Simulation summary

DFT-PBEsol predicts that In [P4132] has a cell volume (20 atoms) of 522.3 Å³.

DFT-r2SCAN gives CuTbAs2 [P4/nmm] a volume of the conventional unit cell of 149.3 Å³ and a number of formula units Z of 2.

r2SCAN+rVV10 predicts that PdBrCl [I-4] has a volume of the unit cell (24 atoms) of 569.0 Å³ and a volume per atom of 23.71 Å³.

DFT-PBEsol predicts that AuCuSc10 [I4/mmm] has a conventional cell volume of 524.3 Å³ and a number of formula units Z of 2.

rev-vdW-DF2 predicts that PbCdPCl [P3m1] has a unit cell volume (8 atoms) of 202.9 Å³.

DFT-PBE predicts that MgB4 (magnesium tetraboride) [Pnma] has a conventional cell volume of 179.0 Å³ and a number of atoms in the cell of 20.

AM05 predicts that In5AsSb4 [I-4] has a conventional cell volume of 671.3 Å³ and a number of formula units Z of 2.

DFT-HSE06 predicts that GaHfZr2N4 [P2/m] has a unit-cell volume of 90.29 Å³ and a number of formula units Z of 1.